Ti3Nb3Pt2 [Pmm2, no. 25]; r²SCAN; volume per atom: 16.6 Å3/atom
PtTi3S8 [R-3m, no. 166]; HSE06; theoretical smallest direct gap: 0.79 eV; theoretical fundamental gap including spin–orbit effects: 0.73 eV; theoretical minimum direct band gap with spin-orbit coupling: 0.73 eV
non-crystalline HfBaSiZrOxNy (Hf:Ba:Si:Zr = 50:24:18:8, O:N = 78:22); r2SCAN+rVV10 (remark: a learned potential made the glass); density (d): 6.894 g/cm³; elastic modulus: 95.0 GPa; average number of nearest neighbors per cation: 5.91; mean nearest-neighbour bond distance: 2.277 Å; formation energy: -3.04 eV per atom
Ru2Be17 [P-6m2, no. 187]; r²SCAN; net spin moment: 0.00 μB/atom